DFT results

| compound | symmetry | theory | result |
|---|---|---|---|
| BaCaMg2Ga2 | P-3m1 | r²SCAN | energy above the convex hull 32 meV per atom; cohesive energy (E_coh) 2.55 eV atom⁻¹; N(EF) 0.51 per eV per atom; band-structure Sommerfeld coefficient γ_band 7.20 mJ/(mol K²); calculated density 3.59 g/cc |
| MgPt2Au | P4/mmm | r²SCAN | energy above the convex hull 24 meV per atom; cohesive energy (E_coh) 4.68 eV atom⁻¹; N(EF) 0.58 per eV per atom; band-structure Sommerfeld coefficient γ_band 5.44 mJ/(mol K²); calculated density 16.07 g/cc; DFT+SOC formation energy -0.538 eV atom⁻¹ |
| LaMgCoAl2 | P4/mmm | r²SCAN | energy above the convex hull 109 meV per atom; cohesive energy (E_coh) 3.83 eV atom⁻¹; N(EF) 0.18 per eV per atom; band-structure Sommerfeld coefficient γ_band 2.10 mJ/(mol K²); calculated density 4.57 g/cc |
| SrIn2Ge | P2_1/m | r²SCAN | energy above the convex hull 107 meV per atom; cohesive energy (E_coh) 3.00 eV atom⁻¹; N(EF) 0.27 per eV per atom; band-structure Sommerfeld coefficient γ_band 2.52 mJ/(mol K²); calculated density 5.73 g/cc |
| Y2RuGa | P4/mmm | r²SCAN | energy above the convex hull 83 meV per atom; cohesive energy (E_coh) 4.83 eV atom⁻¹; N(EF) 0.43 per eV per atom; band-structure Sommerfeld coefficient γ_band 4.08 mJ/(mol K²); calculated density 6.87 g/cc |
| Ca3Zn4Ga4 | Immm | r²SCAN | energy above the convex hull 29 meV per atom; cohesive energy (E_coh) 2.56 eV atom⁻¹; N(EF) 0.40 per eV per atom; band-structure Sommerfeld coefficient γ_band 10.4 mJ/(mol K²); calculated density 4.88 g/cc |
| ZrTi2 | Cmcm | r²SCAN | energy above the convex hull 47 meV per atom; cohesive energy (E_coh) 4.97 eV atom⁻¹; N(EF) 0.88 per eV per atom; band-structure Sommerfeld coefficient γ_band 6.27 mJ/(mol K²); calculated density 5.32 g/cc |
| Ba2Zn3Ge5 | Ibam | r²SCAN | energy above the convex hull 50 meV per atom; cohesive energy (E_coh) 3.17 eV atom⁻¹; N(EF) 0.28 per eV per atom; band-structure Sommerfeld coefficient γ_band 6.6 mJ/(mol K²); calculated density 6.25 g/cc |
| InTiSe2 | R-3m | r²SCAN | energy above the convex hull 47 meV per atom; cohesive energy (E_coh) 4.01 eV atom⁻¹; N(EF) 0.56 per eV per atom; band-structure Sommerfeld coefficient γ_band 5.28 mJ/(mol K²); calculated density 5.42 g/cc |
| BaAg8In4 | I4/mmm | r²SCAN | energy above the convex hull 93 meV per atom; cohesive energy (E_coh) 2.77 eV atom⁻¹; N(EF) 0.34 per eV per atom; band-structure Sommerfeld coefficient γ_band 10.5 mJ/(mol K²); calculated density 8.68 g/cc |
| TaFeCoZn | F-43m | r²SCAN | energy above the convex hull 102 meV per atom; cohesive energy (E_coh) 4.79 eV atom⁻¹; N(EF) 0.43 per eV per atom; band-structure Sommerfeld coefficient γ_band 4.04 mJ/(mol K²); calculated density 11.47 g/cc; DFT+SOC formation energy -0.086 eV atom⁻¹ |
| VFePd6 | P4/mmm | r²SCAN | energy above the convex hull 1 meV per atom; cohesive energy (E_coh) 4.46 eV atom⁻¹; N(EF) 0.62 per eV per atom; band-structure Sommerfeld coefficient γ_band 11.60 mJ/(mol K²); calculated density 10.71 g/cc |
| Nb3InB2 | P63/mmc | r²SCAN | energy above the convex hull 77 meV per atom; cohesive energy (E_coh) 6.22 eV atom⁻¹; N(EF) 0.37 per eV per atom; band-structure Sommerfeld coefficient γ_band 5.28 mJ/(mol K²); calculated density 7.55 g/cc |
| CaCo3Rh4O12 | Im-3 | r²SCAN+U | energy above the convex hull 64 meV per atom; N(EF) 0.49 per eV per atom; band-structure Sommerfeld coefficient γ_band 23.0 mJ/(mol K²); calculated density 6.71 g/cc |
| SrIr2GaSn | P4/nmm | r²SCAN | energy above the convex hull 28 meV per atom; cohesive energy (E_coh) 5.00 eV atom⁻¹; N(EF) 0.38 per eV per atom; band-structure Sommerfeld coefficient γ_band 4.50 mJ/(mol K²); calculated density 10.61 g/cc; DFT+SOC formation energy -0.549 eV atom⁻¹ |
| SrIn6Sn5 | Immm | r²SCAN | energy above the convex hull 117 meV per atom; cohesive energy (E_coh) 2.76 eV atom⁻¹; N(EF) 0.51 per eV per atom; band-structure Sommerfeld coefficient γ_band 14.4 mJ/(mol K²); calculated density 6.84 g/cc; DFT+SOC formation energy -0.056 eV atom⁻¹ |